First-principles data

monoclinic Sr₂B₂O₅(101) on tetragonal HfO₂(100) / r2SCAN+rVV10 with HSE06 band edges / valence offset (film less substrate): -1.02 eV / conduction offset (film less substrate): -1.15 eV
tetragonal HfO₂(001) on triclinic HfZrO₄(001) [baddeleyite (001)] / r2SCAN+rVV10 with HSE06 band edges / valence offset (film less substrate): -0.46 eV / conduction offset (film less substrate): 0.48 eV
tetragonal SrAu₂O₄(110) on hexagonal BN(0001) / r2SCAN+rVV10 with HSE06 band edges / valence offset (film less substrate): 0.10 eV / conduction offset (film less substrate): -2.29 eV
tetragonal SnO(001) on scheelite CaWO₄(001) / r2SCAN+rVV10 with HSE06 band edges / valence offset (film less substrate): 3.94 eV / conduction offset (film less substrate): -1.40 eV
tetragonal PbTiO₃(100) on cubic TiCoSb(110) / r2SCAN+rVV10 with HSE06 band edges / valence offset (film less substrate): -1.85 eV / conduction offset (film less substrate): -0.40 eV
orthorhombic CaNb₂O₄(010) on rhombohedral MnTiO₃(011̄2) / r2SCAN+rVV10 with HSE06 band edges / valence offset (film less substrate): 2.74 eV / conduction offset (film less substrate): 1.48 eV
cubic SiGe(110) on tetragonal AlGaAs₂(100) [zincblende (110)], fit 3 / r2SCAN+rVV10 with dielectric-dependent hybrid r2SCAN band edges (remark: this method missed its lab check) / valence offset (film less substrate): 0.60 eV / conduction offset (film less substrate): -0.24 eV
Fd-3m Ge(110) on P-4m2 AlGaAs2(100) [zincblende (110)] / r2SCAN+rVV10 with HSE06 band edges / valence offset (film less substrate): 0.973 eV / conduction offset (film less substrate): -0.106 eV
cubic GaAs(111)B on hexagonal CdS(101̄0) / r2SCAN+rVV10 with HSE06 band edges / valence offset (film less substrate): 1.28 eV / conduction offset (film less substrate): 0.40 eV
rhombohedral BiFeO₃(112̄0) on tetragonal AlInP₂(112) [zincblende (110)] / r2SCAN+rVV10 with HSE06 band edges / valence offset (film less substrate): -1.44 eV / conduction offset (film less substrate): -0.24 eV
tetragonal Sr₃SiO₅(100) on trigonal SrMg₂As₂(101̄1) / r2SCAN+rVV10 with HSE06 band edges / valence offset (film less substrate): -2.73 eV / conduction offset (film less substrate): 1.02 eV
rhombohedral Cs₂O(0001) on triclinic In₄Sn₃O₁₂(001) / r2SCAN+rVV10 with HSE06 band edges / valence offset (film less substrate): 2.88 eV / conduction offset (film less substrate): 2.36 eV
tetragonal ZnSiAs₂(100) on tetragonal Si₃Ge(110) [diamond structure (100)], fit 2 / r2SCAN+rVV10 with dielectric-dependent hybrid r2SCAN band edges (remark: not checked against measurements) / valence offset (film less substrate): -0.02 eV / conduction offset (film less substrate): 0.95 eV
rock-salt LiF(100) on tetragonal Ba₂ZrO₄(001) / r2SCAN+rVV10 with HSE06 band edges / valence offset (film less substrate): -3.94 eV / conduction offset (film less substrate): 3.30 eV
cubic PbSe(110) on cubic Rb₂TeCl₆(110) / r2SCAN+rVV10 with HSE06 band edges / valence offset (film less substrate): 1.84 eV / conduction offset (film less substrate): -0.928 eV
hexagonal CdSe(101̄0) on tetragonal Ag₂BaGeS₄(001) / r2SCAN+rVV10 with HSE06 band edges / valence offset (film less substrate): -0.328 eV / conduction offset (film less substrate): -0.497 eV
rhombohedral KPrS₂(101̄4) on rhombohedral B₆As(101̄1) / r2SCAN+rVV10 with HSE06 band edges (remark: 4f levels left out) / valence offset (film less substrate): -0.70 eV / conduction offset (film less substrate): -1.02 eV
tetragonal NbO₂(100) on antiperovskite Na₃OCl(110) / r2SCAN+rVV10 with HSE06 band edges / valence offset (film less substrate): 1.62 eV / conduction offset (film less substrate): -0.52 eV